Calculations on frankdicksonite (barium fluoride) with PBE+D3 yield a unit cell volume of 242.6 Å³ and a number of formula units Z of 4.